Computed values

## K₃O(NO₂) in I4cm, (310) face, top layer O, then a half layer of N and K, from the bulk band edges
DFT (r2SCAN) results
E_vac − E_VBM: 2.61 eV

## (100) SrMgSbF surface in P4/nmm, top layer SrMgSbF, then SrMgSbF, from the bulk band edges
hybrid DFT (HSE06) results
E_vac − E_VBM: 4.08 eV

## BaCa2(CO3)2F2 in Cmcm, (110) surface, ending in O over C, from the bulk band edges
hybrid DFT (HSE06) results
E_vac − E_VBM: 6.96 eV

## Ag3MnSc3S8 in R-3m, (0001) surface, ending in half a plane of Ag over 4 S, from the bulk band edges
DFT (r2SCAN) results
E_vac − E_VBM: 4.53 eV

## (001) M'-type TmTaO₄ surface, top layer a half layer of O, then a half layer of O and O, from the bulk band edges
DFT (r2SCAN) results
remark: 4f levels left out
E_vac − E_VBM: 8.05 eV

## Cs2NaYCl6 in Fm-3m, (110) surface, ending in half a plane of Cl over Cs2NaYCl2, from the bulk band edges
r²SCAN+rVV10 results
E_vac − E_VBM: 7.72 eV

## CoO2 in C2/m, (001) surface, ending in O over Co, from the bulk band edges
hybrid DFT (HSE06) results
E_vac − E_VBM: 9.20 eV

## (111) antifluorite Li₂S surface
DFT (r2SCAN) results
E_vac − E_VBM: 4.80 eV

## (11-2) C₃H₆N₇NaO₂ surface in C2/c, top layer H (out of CH₂NO₂), then N (out of HN₂), N, C (out of CN₂), CN, 2 N (out of CN₂), HN (out of HN₂), CNO (out of CH₂NO₂), Na₂H₅ (out of Na₂H₆), CH₂NO₂, HN₂, N, CN₂, CN, CN, CN₂, N, HN₂, CH₂NO₂ and Na₂H₆, from the bulk band edges
hybrid DFT (HSE06) results
E_vac − E_VBM: 7.63 eV

## (010) CsVF₄ surface in P2/c, top layer Cs, then Cs and 4 F, from the bulk band edges
hybrid DFT (HSE06) results
E_vac − E_VBM: 4.63 eV

## (2-1-16) YAg₃Te₃ surface in R-3, top layer Ag₂Te₂, then AgTe, from the bulk band edges
hybrid DFT (HSE06) results
E_vac − E_VBM: 5.28 eV

## Ge3As2P in C2/m, (20-1) surface
DFT (r2SCAN) results
E_vac − E_VBM: 5.31 eV

## GaAlF6 in R-3, (11-20) surface, ending in half a plane of F over half a plane of F and F, from the bulk band edges
DFT (r2SCAN) results
E_vac − E_VBM: 12.52 eV

## (001) Sr₂Ga₂S₅ surface in Pbca, top layer Sr, then S, from the bulk band edges
DFT (r2SCAN) results
E_vac − E_VBM: 4.70 eV

## (10-1) Sr₃IrO₆ surface in P2₁/c, top layer O, then O and O, from the bulk band edges
hybrid DFT (HSE06) results
E_vac − E_VBM: 5.92 eV

## (010) YScInN₃ surface in Pmmn, d_slab = 11.8 Å
DFT (r2SCAN) results
E_vac − E_VBM: 3.92 eV

## SiAs₂, neutral vacant Si site (site 1 of 2) in a sheet, 48 atoms/cell
HISS results
E_vac − E_VBM: 5.40 eV

## (100) phase III TlNO₃ surface, top layer O, then O and NO₂, from the bulk band edges
hybrid DFT (HSE06) results
E_vac − E_VBM: 7.56 eV

## (11-2) BaGe(AsO₄)₂ surface in C2/m, top layer O, then O, O, O and BaGeAs₂, from the bulk band edges
hybrid DFT (HSE06) results
E_vac − E_VBM: 9.04 eV

## (110) Ag₃VSe₂S₂ surface in Cmm2, top layer a half layer of Ag, then Se, from the bulk band edges
hybrid DFT (HSE06) results
E_vac − E_VBM: 4.61 eV

## Zr2Ru3Sb2 in R3m, (01-12) surface, ending in half a plane of Ru over 2 Sb, from the bulk band edges
hybrid DFT (HSE06) results
E_vac − E_VBM: 4.64 eV

## (010) Ca₃DyAlTi₃O₁₂ surface in Pc
DFT (r2SCAN) results
remark: 4f levels left out
E_vac − E_VBM: 6.39 eV

## (10-1) KHTeOF₄ surface in P2₁, top layer a half layer of F, then a half layer of F and Te, from the bulk band edges
DFT (r2SCAN) results
E_vac − E_VBM: 7.79 eV

## GaAl3N4 in Pm, (010) surface, ending in GaAlN2 over Al2N2, from the bulk band edges
DFT (r2SCAN) results
E_vac − E_VBM: 6.26 eV